With PBEsol+D3, we obtain for CsRbH2Cl4 (I422) a unit cell volume of 430.4 Å³ and a number of atoms in the cell of 16. With rVV10, we obtain for GeSb2Se4 (R-3m) a unit cell volume (hexagonal axes, Z = 3) of 546.2 Å³ and a volume per atom of 26.01 Å³. Calculations on AlBN2 (R3m) with PET-MAD-S 1.6 (machine-learned potential) yield a unit cell volume (hexagonal axes) of 97.98 Å³ and a number of formula units Z of 3. Calculations on Gd7LuSi6O24 (R3) with HSE06 yield a unit cell volume (hexagonal axes, 114 atoms) of 1468 Å³.